First-principles data

compound; space group; theory; result
WSe3 (tungsten triselenide); Pm-3m; r²SCAN; "unit cell volume 118.5 Å³; number of formula units Z 1"
GaBaGeH; P3m1; PBEsol; unit cell volume (4 atoms) 81.68 Å³
FrKNaAuTe2; P3m1; BEEF-vdW; unit cell volume (6 atoms) 233.1 Å³
V2TiC; P4/nmm; r²SCAN; "unit cell volume 97.76 Å³; number of atoms in the cell 8; volume per atom 12.22 Å³"